Computed values

ScCu2Zn2 (P21/m)
functional: r2SCAN meta-GGA
perceptual lightness L*: 80
CIELAB a* (+ red, − green): 0.00
b* value: 5
C* value in CIELAB color space: 5

C6H10N4O (P-1)
functional: r2SCAN+rVV10
C 2p orbital occupancy per atom: 2.6
C 2p-band center vs. VBM (occupied states): -5.61 eV
H 1s orbital occupancy per atom: 0.5
H 1s-band center vs. VBM (occupied states): -6.16 eV
O 2p orbital occupancy per atom: 4.8
O 2p-band center vs. VBM (occupied states): -3.57 eV